At the r2SCAN meta-GGA level, Ca₂₇Cu₉Hf₂₃Zr₄₁ glass (remark: a learned potential made the glass; the alloy has partly unmixed; not converged) shows a Seebeck coefficient S at 300 K of 1.8 uV/K.

According to r2SCAN meta-GGA, Ca₅₉Mg₁₆P₅Zr₂₀ glass (remark: a learned potential made the glass; the alloy has partly unmixed; not converged) has a Seebeck coefficient S at 300 K of 2.2 uV/K.

According to r2SCAN meta-GGA, Ni₀.₅Y₀.₅ glass (remark: a learned potential made the glass; not converged) has a Seebeck coefficient S at 300 K of -1.4 uV/K.